With r²SCAN, we obtain for Cs2Cu3F12Ti (P2_1/c, No. 14) (remark: without LO-TO splitting) an ω_max(Γ) of 610 1/cm.

Calculations on ordered Cd0.75Mg0.25S0.75Te0.25 (P3m1, No. 156) with PET-OMAD-S (machine-learned potential) (remark: without LO-TO splitting) yield an ω_max(Γ) of 342 1/cm.

With PBEsol, we obtain for HgPb2S2Se (P-3m1, No. 164) (remark: without LO-TO splitting) an ω_max(Γ) of 221 1/cm.

Calculations on BiO6PbPt (P312, No. 149) ((0001)-plane biaxial strain: +1.2%) with r²SCAN (remark: without LO-TO splitting) yield an ω_max(Γ) of 558 1/cm.

Calculations on BaSrCu4 (Immm) with r²SCAN (remark: without LO-TO splitting) yield an ω_max(Γ) of 171 1/cm.

Calculations on MnSnGeO6 (P42nm) with r2SCAN+U (remark: without LO-TO splitting) yield an ω_max(Γ) of 811 1/cm.

With PBEsol, we obtain for LaPPt5 (P4/mmm, No. 123) (remark: without LO-TO splitting) an ω_max(Γ) of 322 1/cm.

Calculations on B4P2NSb (P-4m2) with GFN1-xTB (tight binding) (remark: without LO-TO splitting) yield an ω_max(Γ) of 852 1/cm.

Calculations on ZnCd4SSe4 (Imm2) with r²SCAN (remark: without LO-TO splitting) yield an ω_max(Γ) of 270 1/cm.

Calculations on Cs4F10Ni3 (Cmce, No. 64) with r2SCAN+U (remark: without LO-TO splitting) yield an ω_max(Γ) of 482 1/cm.

Calculations on Au3Zn2 (I4/mmm, No. 139) with PBEsol (remark: without LO-TO splitting) yield an ω_max(Γ) of 173 1/cm.

With PBEsol, we obtain for Ca2NiRh3 (R-3m, No. 166) (under uniaxial strain of -1% in the [1-100] direction) (remark: without LO-TO splitting) an ω_max(Γ) of 271 1/cm.